Computed values

ordered Ba₀.₅Sr₁.₅Mg (space group P4/mmm) / r2SCAN / distance between the nearest strontium and magnesium atoms: 3.64 Å / dNN(Ba–Ba): 4.23 Å
CaLi₂Nb₂O₇ (space group Imm2) / r2SCAN / distance between the nearest niobium and oxygen atoms: 1.87 Å / distance between the nearest lithium and oxygen atoms: 2.05 Å / distance between the nearest calcium and oxygen atoms: 2.43 Å